Computed values

Formula; Space group; Theory; Result
La2Rh3As; No. 166; DFT (r2SCAN); "unscreened plasma energy of free electrons 4.23 eV; least unscreened plasma energy over polarisations 3.52 eV; lowest plasmon 12.18 eV; plasmonic quality −ε1/ε2 at 633 nm 0.11; sunlight absorbed by an opaque piece 42 %; daylight through a 10 nm film 25 %"
RbI4Br; P-1; r2SCAN+rVV10; "mean Bader basin volume (Rb) 30.0 Å³; mean Bader basin volume (I) 48.2 Å³; mean Bader basin volume (Br) 34.9 Å³"